compound & symmetry & method & result \\
\hline
FeCo$_3$Ni$_3$ intermetallic & R3m & EAM (force field) & volume of the unit cell (hexagonal axes, 21 atoms) 232.8 Å³ \\
CuGa2AsSe2 & I-4m2 & LDA & volume of the unit cell 257.5 Å³; number of atoms in the cell 12 \\
KAgC2N2 & C2/m & GAM & volume of the unit cell 296.4 Å³; number of atoms in the cell 12; volume per atom 24.70 Å³ \\
MnAlSi (manganese aluminum silicide) & I4mm & r2SCAN & volume of the unit cell (6 atoms) 71.17 Å³; volume per atom 11.86 Å³ \\